At the DFT (r2SCAN) level, Zr2VAg [P4/mmm] shows a size of the V NMR quadrupolar coupling C$_{Q}$ of 4.29 MHz, a maximum vanadium nuclear quadrupole resonance (NQR) frequency of 0.919 MHz, an EFG V$_{zz}$ (Ag) of -8.21 ×10²¹ V/m² and a η$_{Q}$(Ag) of 0.00.

At the DFT (PBEsol) level, the (11$\bar{2}$0) face of F$_{2}$TlV [R$\bar{3}$m] (film thickness 8.2 Å) shows a spin polarisation in the vicinity of the Fermi level of 69.64 % and a largest on-site spin moment of 2.324 Bohr magnetons.